Simulation summary

Pd5Ni7 (Cmmm) | GGA-PBEsol | lowest zone-centre optic mode frequency (negative when imaginary) 78.64 cm⁻¹
Cu<sub>4</sub>SiP (R-3m, rhombohedral) | HSE | lowest zone-centre optic mode frequency (negative when imaginary) 79.64 cm⁻¹
Pd<sub>4</sub>Au<sub>3</sub>Al (I4/mmm, tetragonal) | HSE | lowest zone-centre optic mode frequency (negative when imaginary) 86.19 cm⁻¹
TeSO<sub>6</sub> (R-3, rhombohedral), on the lattice of TeSeO6 | DFT-LDA | lowest zone-centre optic mode frequency (negative when imaginary) 201.7 cm⁻¹
MgZnSeS (P1) | r²SCAN | lowest zone-centre optic mode frequency (negative when imaginary) 61.16 cm⁻¹
In<sub>2</sub>Se (indium(I) selenide) (P-3m1, trigonal) | vdW-DF-cx | lowest zone-centre optic mode frequency (negative when imaginary) 84.35 cm⁻¹
L12 TaRh<sub>3</sub>, +4.5% shear strain between [110] and [001] | r²SCAN | lowest zone-centre optic mode frequency (negative when imaginary) 107.0 cm⁻¹
Sb<sub>2</sub>Te<sub>3</sub> (antimony telluride) (P2<sub>1</sub>/m, monoclinic) | r²SCAN | lowest zone-centre optic mode frequency (negative when imaginary) 33.40 cm⁻¹